Computed values

Calculations on conduction-band electrons in S8Sn2Zr3 (#12) with r2SCAN + SOC (remark: The undoped crystal's own electrons and holes change the coefficient by 10 μV/K or more up to 10¹⁸ per cm³ at 600 K and up to 10¹⁹ at 900 K, and the second set's often at heavier doping and lower temperature too. Those values hang on the gap, and on giving electrons and holes the same relaxation time. r2SCAN usually makes a gap too narrow. HSE06 gives these bands a gap of 1.03 eV) yield a Seebeck coefficient at 300 K (doping 1e+18 per cm³) of -452 μV/K, a Seebeck coefficient at 300 K (doping 1e+19 per cm³) of -261 μV/K, a Seebeck coefficient at 300 K (doping 1e+20 per cm³) of -116 μV/K and a Seebeck coefficient at 300 K (doping 1e+21 per cm³) of -49 μV/K.
With r2SCAN+rVV10, we obtain for ZrMo2O8 (C2/m) a mean phonon frequency (Zr) of 207 cm-1, a mean phonon frequency (Mo) of 295 cm-1 and a mean phonon frequency (O) of 430 cm-1.
Calculations on C9H7N7 (#7) with r2SCAN+rVV10 shifted to the HSE06 gap yield a refractive index at long wavelengths of 1.87, an electronic permittivity of 3.49, a refractive index at 589 nm of 1.93, a birefringence at long wavelengths of 0.452, a birefringence at 589 nm of 0.515 and a Abbe number of 18.
With r2SCAN+rVV10, we obtain for BrIn (#141) an energy above hull of 0.0 meV/atom, a cohesive energy of 2.80 eV/atom and a density of 5.18 g/cm³. In experiments on BrIn (orthorhombic, Cmcm), the density is 4.96 g/cm³.
With r2SCAN+U, we obtain for wurtzite MnO a net magnetic moment of 0.00 μB per atom.
Calculations on Fe4Si5V2 (#72) (double counting: fixed, kelvin: 600) with PBEsol+DMFT at 600 K with a fixed double counting, paramagnetic yield a paramagnet's gap by DMFT of 0.0 eV, a mass enhancement by DMFT of 1.80, an electronic heat capacity coefficient γ by DMFT, per formula unit of 57.3 mJ/(mol K²), a paramagnet's largest lasting local moment along one axis by DMFT of 0.70 μB and a largest instantaneous local moment along one axis by DMFT of 1.89 μB.
Calculations on Eu on Ba's site in BaAl4O7 (Pnma) with r2SCAN with HSE06 band edges yield a zero phonon line (electron capture at charge +1) of 3.54 eV, a relaxation energy (electron capture at charge +1) of 1.02 eV, a mean phonon energy (electron capture at charge +1) of 57 meV, a lower bound on the Huang Rhys factor (electron capture at charge +1) of 18.0 and an emission peak if radiative (electron capture at charge +1) of 2.52 eV.
Calculations on Ni2Pb3S5 (#65) with r2SCAN+rVV10 yield a density of states within about 0.2 eV of the Fermi level of 0.550 states/eV per atom.
With DFT-r2SCAN, we obtain for Al4Cu2Zr3 (#12) an interband ε2 (0.5 eV) of 38, an interband ε2 (0.75 eV) of 31, an interband ε2 (1 eV) of 28, an interband ε2 (1.25 eV) of 22, an interband ε2 (1.5 eV) of 20 and an interband ε2 (2 eV) of 17.
Calculations on MgHf2Au6 (C2/m) with DFT-r2SCAN yield an absorption of a small sphere in water (400 to 700 nm) of 13 μm²/μm³ and an absorption of a small sphere in water (700 to 1350 nm) of 6.3 μm²/μm³.
With DFT-r2SCAN, we obtain for Ba2Ge4IrRh3 (#115) a bulk modulus of 73 GPa.
Calculations on Ca6SiBi2 (P-62m) with r2SCAN+rVV10 yield a net spin moment (with spin-orbit coupling) of 2.02 μB per formula unit.